Simulation summary

Task: estimate the r2SCAN+rVV10 result for monoclinic Th2CeK3Se6 (space group C2/m, no. 12).
Answer: net magnetization 0.00 μB per atom

Q: What does DFT-r2SCAN give for hexagonal LaF3 (space group P63cm, no. 185) (remark: has imaginary modes)?
A: The maximum imaginary frequency in the phonon spectrum (given as negative) is -23 cm^-1, the phonon cutoff frequency is 453 cm^-1 and the highest LO phonon frequency at Γ is 453 cm^-1.

Q: What does r2SCAN+rVV10 give for tetragonal K2Cs2OCl2 (space group I4/mmm, no. 139)?
A: The absolute value of eQV_zz/h at the potassium nucleus is 13.2 MHz, the highest nuclear quadrupole resonance frequency of potassium is 6.64 MHz, the Vzz(O) is -0.31 ×10²¹ V/m², the (Vxx − Vyy)/Vzz at the O site is 0.00, the absolute value of eQV_zz/h at the oxygen nucleus is 0.192 MHz and the highest nuclear quadrupole resonance frequency of oxygen is 0.058 MHz.

Task: estimate the DFT-r2SCAN result for orthorhombic Rh2NiBa2 (space group Immm, no. 71).
Answer: shear modulus of elasticity 19.9 GPa, E 53.9 GPa, ν 0.36, ρ 7.63 g/cm³, hydrostatic bulk modulus 59.9 GPa and universal elastic anisotropy index 0.90

Q: What does r2SCAN with spin–orbit coupling give for orthorhombic In2La2BaS7 (space group Pbam, no. 55)?
A: The Sa (undoped, 900 K) is -381 μV/K, the thermoelectric power of the undoped crystal parallel to the b axis at 900 K is -959 μV/K and the intrinsic c-axis thermopower at 900 K is -882 μV/K.

Task: estimate the DFT-r2SCAN result for cubic TlYLi2 (space group Fm-3m, no. 225).
Answer: absorption cross section per particle volume (C_abs/V) for a small sphere immersed in water, 400 to 700 nm 11 μm²/μm³ and absorption cross section per particle volume (C_abs/V) for a small sphere immersed in water, 700 to 1350 nm 5.0 μm²/μm³

Task: estimate the r2SCAN+rVV10 result for monoclinic Cu(ClO4)2·8H2O (space group P21/c, no. 14).
Answer: saturation magnetisation μ_0M_s 0.035 T

Task: estimate the r2SCAN+U+rVV10 result for monoclinic Ti2FrCl7 (space group P21/m, no. 11).
Answer: energy above the convex hull 7 meV atom⁻¹, ρ 3.48 g/cm³ and formation energy E_f calculated with spin–orbit coupling (SOC) -2.021 eV per atom

Q: What does DFT-PBEsol give for rhombohedral Cd4MgS2Se3 (space group R3m, no. 160)?
A: The Debye temperature ΘD from the average sound velocity is 204.8 K.

Task: estimate the DFT-r2SCAN result for orthorhombic Mg2Ba2B2TeO10 (space group Cmce, no. 64) (at 300 K).
Answer: 50% quantile of the κL-weighted phonon frequency distribution 65 cm^-1 and 90% quantile of the κL-weighted phonon frequency distribution 268 cm^-1

Q: What does DFT-r2SCAN give for SnP3 (space group R-3m)?
A: The phonon cutoff frequency is 418 cm^-1, the average phonon frequency ⟨ω⟩ is 229 cm^-1, the equivalent Debye temperature for the first phonon frequency moment is 439 K, the width of the widest forbidden frequency range between phonon bands is 59 cm^-1, the energy of zero-point lattice vibrations is 42.5 meV atom⁻¹ and the specific isochoric heat capacity cv at T = 298 K is 0.417 J/(g K).

Q: What does DFT-HSE06 give for Al migration by the interstitial mechanism in InGaAs2 (space group P-4m2) (ordered zinc-blende, charge +3)?
A: The 2D migration barrier in the (0 0 1) plane is 1.21 eV.

Q: What does DFT-PBEsol give for tetragonal Al4Pd5Ag (space group P4/mmm, no. 123)?
A: The average volume per atom is 14.4 Å³/atom.

Task: estimate the r2SCAN+rVV10 with HSE06 band edges result for the TaSe2/single-layer ZrSe3 junction (remark: this method failed a lab check: a barrier's change between two contacts, against spectra).
Answer: φBn 0.905 eV and φBp 0.319 eV

Task: estimate the DFT-r2SCAN result for tetragonal SnAuCa2 (space group P4/mmm, no. 123).
Answer: ε2 at 0.5 eV excluding the intraband (Drude) term 43, ε2 at 0.75 eV excluding the intraband (Drude) term 27, ε2 at 1 eV excluding the intraband (Drude) term 13, ε2 at 1.25 eV excluding the intraband (Drude) term 13, ε2 at 1.5 eV excluding the intraband (Drude) term 12 and ε2 at 2 eV excluding the intraband (Drude) term 13

Task: estimate the DFT-r2SCAN result for the 99Ru Mössbauer spectrum of tetragonal Ru4MnV5 (space group P4/mmm, no. 123).
Answer: average Mössbauer isomer shift (IS) referenced to ruthenium metal 0.08 mm/s